Calculated properties

Crystal, Space group, System, Functional, Remark, Result
AlN, -, "Ni interstitial migration, q=0", CCSD(T) embedded in RPA+, this method missed its lab check, migration barrier (within the (0 0 1) plane) 1.02 eV
corundum Al2O3, -, "Be interstitial migration, q=+2", HSE06, this method missed its lab check, migration barrier (in all three dimensions) 1.68 eV
monoclinic HfO2, "P2_1/c, no. 14", "Ta interstitial migration, q=+5", r²SCAN, -, migration barrier (along [1 0 1]) 2.44 eV; upper bound on the migration barrier (within the (0 1 0) plane) 2.64 eV; upper bound on the migration barrier (in all three dimensions) 2.71 eV
β-Ga2O3, -, "Pt interstitial migration, q=0", r²SCAN, this method missed its lab check, migration barrier (along [0 1 0]) 0.87 eV
Ge, -, "N interstitial migration, q=+1", RPA+ on HSE06's orbitals, "The final single points moved r2SCAN's barrier by -0.13 eV, so it depends on the k-points, or on which electronic state a run finds; HSE06's gap at that k-point is only 0.40 eV in one structure, and the RPA is unsure at small gaps; The program warned of gap_may_close", migration barrier (in all three dimensions) 0.75 eV
zircon-type HfSiO4, -, "Ag interstitial migration, q=+1", RPA+ on HSE06's orbitals, this method missed its lab check, migration barrier (along [0 0 1]) 0.03 eV
zinc-blende BAs, -, "Ca interstitial migration, q=+2", CCSD(T) embedded in RPA+, "The region's orbitals weren't clearly set apart from the rest in both structures, so the two regions may not be alike; this method missed its lab check", migration barrier (in all three dimensions) 2.40 eV
SiGe, -, "Ga migration by the interstitial mechanism, ordered zinc-blende, charge +1", CCSD(T) embedded in RPA+, "The region's orbitals weren't clearly set apart from the rest in both structures, so the two regions may not be alike; The program warned of embedding_orbital_count_uncertain", migration barrier (in all three dimensions) 1.36 eV